Simulation summary

Q: What does r2SCAN+D3(BJ) give for Zn substituting for Al (site 2 of 4) in Al2TeSe (P3m1) (1 in 16) (remark: doubtful: the moment doesn't fit the electron count, so bands are partly filled on this k-mesh)?
A: The net magnetic moment of the simulation cell (spin only) is 0.556 μ_B and the largest local magnetic moment (spin contribution) is 0.031 μ_B.

Q: What does r2SCAN give for Pd4SrP6 (C2/c, monoclinic)?
A: The electric field gradient Vzz at Sr is -3.51 ×10²¹ V/m², the electric field gradient asymmetry η at the strontium nucleus is 0.65, the abs(CQ) for Sr is 25.9 MHz and the highest NQR transition frequency for Sr is 4.17 MHz.

Task: estimate the r2SCAN result for the 189Os Mössbauer resonance in pyrochlore Os2Cd2O7.
Answer: δ(Os) relative to the ¹⁸⁹Ir source -0.02 mm/s

Q: What does r2SCAN give for AlCrIr2 (I4/mmm, tetragonal)?
A: The net spin moment is 0.00 μ_B/atom.

Q: What does r2SCAN+D3(BJ) give for ZrTe2 (P6_3mc, hexagonal)?
A: The volume is 31.5 Å³/atom.

Task: estimate the r2SCAN+rVV10 result for Bi2Au4Ba (I4/mmm, tetragonal).
Answer: bare intraband plasma frequency ħω_p 5.61 eV, energy of the lowest plasmon mode 10.95 eV, plasmonic figure of merit −ε′/ε″ at 633 nm 0.38, solar absorptance of an opaque sample 35 %, daylight transmittance of a 10 nm film 28 % and hyperbolic spectral bandwidth Δ(ħω) 0.00 eV

Q: What does r2SCAN give for Ba2Ga3Al4Ge (P-4m2)?
A: The product of resistivity and electron mean free path along the least favourable axis is 101 ×10⁻¹⁶ Ω m².

Q: What does r2SCAN+rVV10 give for MgSe2O6F2 (P-3)?
A: The hull distance is 74 meV per atom, the atomization energy per atom is 3.78 eV atom⁻¹ and the theoretical density is 3.35 g/cm3.